Simulation summary

According to r²SCAN, orthorhombic zinc beryllium oxide (Zn₂BeO₃) (Imm2) has a na of 1.930, a nb of 1.944 and a refractive index nc (E ∥ c) of 1.949.

According to r²SCAN, hexagonal Ho₃CuSiS₇ (P6₃) has an ordinary index of refraction no (E ⊥ c) of 2.646 and a refractive index nc (E ∥ c) of 2.589.

According to r²SCAN, tetragonal magnesium cadmium sulfide (MgCdS₂) (I4̄2d) has an ordinary index of refraction no (E ⊥ c) of 2.122 and a refractive index nc (E ∥ c) of 2.120.

According to r²SCAN, benitoite-type KCaP₃O₉ has an ordinary index of refraction no (E ⊥ c) of 1.515 and a refractive index nc (E ∥ c) of 1.515.

At the r²SCAN level, monoclinic Mg₂AsPO₇ (Cm) shows a nb of 1.657, a refractive index n for polarisation along θ = 9° from z, φ = 0° from x of 1.664 and a refractive index n for polarisation along θ = 81° from z, φ = 180° from x of 1.701.

According to r²SCAN, triclinic ZnAl₂SeS₃ (P1) has a refractive index n for polarisation along θ = 72° from z, φ = −135° from x of 2.219, a refractive index n for polarisation along θ = 23° from z, φ = 2° from x of 2.226 and a refractive index n for polarisation along θ = 75° from z, φ = 130° from x of 2.235.